DFT results

crystal	symmetry	theory	result
tetragonal NbMo₂Al	P4/mmm	DFT (LDA)	unit cell volume 62.05 Å³; number of atoms in the cell 4; volume per atom 15.51 Å³
δ-tantalum nitride	-	DFT-r2SCAN	conventional cell volume 84.96 Å³; number of formula units Z 4; volume per atom 10.62 Å³
defect chalcopyrite mercury thiogallate	-	DFT-r2SCAN	unit-cell volume 320.5 Å³; number of atoms in the cell 14; volume per atom 22.89 Å³
LiGe2Br5	Cm	r2SCAN+rVV10	unit cell volume 464.2 Å³; number of atoms in the cell 16; volume per atom 29.01 Å³
trigonal Nb₆WC₂As₅	P3m1	PET-OMAD-S (machine-learned potential)	conventional cell volume 211.4 Å³; number of formula units Z 1
Ti4SSe7	P3m1	rev-vdW-DF2	cell volume 253.5 Å³; number of formula units Z 1
monoclinic PtNi₃GeSi₃	Pm	r2SCAN+rVV10	cell volume V (Z = 1) 103.9 Å³
AlC	P3m1	r2SCAN+rVV10	volume of the conventional unit cell 185.3 Å³; number of atoms in the cell 16; volume per atom 11.58 Å³
monoclinic Sc₂PdPtZn	Cm	SOGGA	volume of the conventional unit cell (10 atoms) 175.1 Å³; volume per atom 17.51 Å³
Mo5Ga2C3	R-3m	SG4	volume of the unit cell (hexagonal axes) 374.2 Å³; number of formula units Z 3
Ge3As2P	C2/m	rVV10	volume of the conventional unit cell 569.7 Å³; number of formula units Z 4; volume per atom 23.74 Å³
tetragonal MgCdGe₂P₄	I4̄	r2SCANh	volume of the unit cell 353.8 Å³; number of formula units Z 2
orthorhombic HfTa₅Mo₆	Immm	DFT-PBEsol	unit-cell volume 396.2 Å³; number of atoms in the cell 24; volume per atom 16.51 Å³
GaB3N4	Imm2	rev-vdW-DF2	unit cell volume 168.0 Å³; number of atoms in the cell 16
Zn2GaO3(NO3)	P21/c	r2SCAN+rVV10	cell volume V 464.4 Å³; number of atoms in the cell 40; volume per atom 11.61 Å³
monoclinic NaYI₄	P2/m	vdW-DF-cx	unit-cell volume 234.6 Å³; number of atoms in the cell 6